{"compound": "AlIr2Cu21", "space_group": "#10", "method": "hybrid DFT (HSE06)", "cell volume V (Z = 1) [Å³]": 294.0}
{"compound": "B3As2P", "space_group": "#9", "method": "DFT (r2SCAN)", "cell volume V (Z = 4) [Å³]": 311.5, "volume per atom [Å³]": 12.98}
{"compound": "Ba2MnTe3", "space_group": "Pnma", "method": "SCAN", "cell volume V (Z = 4) [Å³]": 885.1}
{"compound": "Mg2ScSbN4", "space_group": "Pmn21", "method": "DFT-PBEsol", "cell volume V (16 atoms) [Å³]": 218.3}